We ran DFT-r2SCAN on CaRhAs2 (space group Cmcm, orthorhombic) and found that its permittivity at 633 nm (ε1) is -0.63 and its permittivity at 633 nm (ε2) is 12.
We ran DFT-r2SCAN on BaMgCuGe2 (space group I-4m2, tetragonal) and found that its permittivity at 633 nm (ε1) is 3.5 and its permittivity at 633 nm (ε2) is 14.